{"formula": "gallium indium arsenide (Ga2InAs3)", "sg": "No. 44", "xc": "PET-MAD-S 1.6 (machine-learned potential)", "cell volume [Å³]": 295.2, "number of atoms in the cell": 12}
{"formula": "tin lead chloride (SnPb3Cl8)", "sg": "No. 8", "xc": "r2SCAN meta-GGA", "unit-cell volume (24 atoms) [Å³]": 714.9}
{"formula": "K7O2ICl2", "sg": "No. 139", "xc": "r2SCAN+rVV10", "cell volume (Z = 2) [Å³]": 692.4}
{"formula": "Sr2BiScO6", "sg": "R-3", "xc": "r2SCAN meta-GGA", "unit cell volume (hexagonal axes) [Å³]": 415.2, "number of formula units Z": 3, "volume per atom [Å³]": 13.84}